Simulation summary

compound	space group	method	remark	result
LaTi3O7	#11	r2SCAN+U	-	energy above hull 12 meV/atom; density 4.96 g/cm³
Zn2(O2)(SeO4)2	#14	r2SCAN	-	energy above hull 46 meV/atom; cohesive energy 3.45 eV/atom; density 3.66 g/cm³
K4UO2(PO4)2	P42/nmc	r2SCAN	-	energy above hull 0.0 meV/atom; cohesive energy 5.29 eV/atom; density 3.63 g/cm³; formation energy with spin-orbit coupling -2.707 eV/atom
CaPbCdBr6	#163	r2SCAN+rVV10	-	energy above hull 33 meV/atom; cohesive energy 3.16 eV/atom; density 4.80 g/cm³; formation energy with spin-orbit coupling -1.399 eV/atom
Ba2CrNpO6	#225	r2SCAN+U	-	energy above hull 0.0 meV/atom; density 7.67 g/cm³; formation energy with spin-orbit coupling -3.157 eV/atom
Ra2NpPuO6	#225	r2SCAN	-	energy above hull 11 meV/atom; cohesive energy 6.07 eV/atom; density 9.67 g/cm³; formation energy with spin-orbit coupling -3.317 eV/atom
SrAu2(SO4)4	#70	r2SCAN	-	energy above hull 0.0 meV/atom; cohesive energy 4.23 eV/atom; density 3.86 g/cm³; formation energy with spin-orbit coupling -1.372 eV/atom
CuHfNS	#166	r2SCAN	-	energy above hull 58 meV/atom; cohesive energy 5.77 eV/atom; density 8.54 g/cm³; formation energy with spin-orbit coupling -1.269 eV/atom
Pr2Fe2O3S2	#139	r2SCAN	4f levels left out	energy above hull 55 meV/atom; density 5.83 g/cm³; net moment without 4f moments 0.00 μB per formula unit
LiBaPuO5	#15	r2SCAN	-	energy above hull 33 meV/atom; cohesive energy 5.29 eV/atom; density 6.12 g/cm³; formation energy with spin-orbit coupling -2.736 eV/atom
Cs2Pb2TeSe2	#12	r2SCAN+rVV10	-	energy above hull 47 meV/atom; cohesive energy 3.13 eV/atom; density 5.95 g/cm³; formation energy with spin-orbit coupling -0.861 eV/atom
Mg2ScTaN4	#10	r2SCAN	-	energy above hull 24 meV/atom; cohesive energy 5.83 eV/atom; density 6.43 g/cm³; formation energy with spin-orbit coupling -1.511 eV/atom